DFT results

Calculations on YPdSn (space group P-62m, #189) with MS1 yield an electronic density of states near the Fermi level (within about 0.2 eV) of 0.344 states/eV per atom.

Calculations on YCuZn (space group Cmcm, #63) (using the YPdZn cell parameters) with PBEsol yield an electronic density of states near the Fermi level (within about 0.2 eV) of 0.667 states/eV per atom, a polarization-averaged intraband plasma energy of 4.381 eV and a ρ_0λ averaged over transport directions of 12.94 10⁻¹⁶ Ω m².